DFT results

r2SCAN+rVV10 with HSE06 band edges gives a vanadium-on-In substitution in AgCd2InSe4 (space group I-42m) a charge-state transition level (+1/0) referenced to the VBM of 0.35 eV and a charge-state transition level (+1/0) under the CBM of 0.84 eV.
r2SCAN+rVV10 with HSE06 band edges gives a pyrochlore Bi2Ru2O7 (111)/cubic GeTe (111) Schottky contact (remark: this method failed a lab check: a barrier's change between two metals on one substrate) a Schottky barrier height for electrons of 0.65 eV and a Schottky barrier height for holes of -0.37 eV.
r2SCAN+rVV10 shifted to the HSE06 gap gives Sr3TaP3O (space group Pnma) a computed excess of the optical onset over the energy gap of 0.17 eV, an E_onset (direct absorption, α = 10/μm) of 2.45 eV, an optical absorption coefficient for vertical transitions at a wavelength of 589 nm of 0.31 per μm and an ideal solar cell efficiency for a 0.5 μm thick absorber with direct absorption only of 18.0 %.
MACE-MPA-0 (machine-learned potential) gives Ag4CuAu3As4 (space group I-42m) a formation energy per atom of 0.12 eV atom⁻¹.
r2SCAN with HSE06 band edges predicts that Mg_In in Cu2HgIn2S5 (space group Cm) (Wyckoff position 2a at (0.79, 0, 0.81), chemical potentials most favourable to the defect) has a defect formation energy of the 0 charge state for EF at the valence band edge of 0.55 eV and a defect formation energy of the -1 charge state for EF at the valence band edge of 0.57 eV.
r2SCAN+rVV10 gives K6InS4Cl (space group P6_3mc) a Vzz(In) of 2.47 ×10²¹ V/m², an EFG asymmetry parameter η at the In site of 0.00, an absolute value of eQV_zz/h at the indium nucleus of 46.1 MHz, a highest-frequency In NQR line of 7.69 MHz, a Vzz(Cl) of -0.73 ×10²¹ V/m² and an EFG asymmetry parameter η at the Cl site of 0.00.
HSE06 + spin-orbit coupling gives n-type conduction in calcium sulphate (CaSO4) (space group P6_222) a thermopower at 300 K for a doping level of 1e+18 cm⁻³ of -434 μV K⁻¹, a thermopower at 300 K for a doping level of 1e+19 cm⁻³ of -241 μV K⁻¹ and a thermopower at 300 K for a doping level of 1e+20 cm⁻³ of -85 μV K⁻¹.
r²SCAN predicts that Mg2SnTa2O8 (space group C2/c) has a computed SOC-corrected minimum direct gap of 3.25 eV.